Simulation summary

Rb3AcU2Se6 [C2/m] by r2SCAN+rVV10 → V/N 33.6 A^3/atom